The B(N)–C(N) complex in h-boron nitride in P6₃/mmc was studied in HSE06 (remark: B_N–C_N(-3) may not be converged), where its association energy for B(N)⁻² + C(N)⁻¹ -> (B(N)-C(N))⁻³ (positive if bound) equals -1.83 eV. Within r2SCAN, the Fᵢ–Hᵢ complex in monoclinic indium gallium zinc oxide in P2/m (ordered arrangement of the alloy atoms) (remark: F_i can rearrange into a lower defect) is found to have an association energy for Fᵢ⁰ + Hᵢ⁺¹ -> (Fᵢ-Hᵢ)⁺¹ (positive if bound) of 0.36 eV and an association energy for Fᵢ⁻¹ + Hᵢ⁺¹ -> (Fᵢ-Hᵢ)⁰ (positive if bound) of 0.73 eV.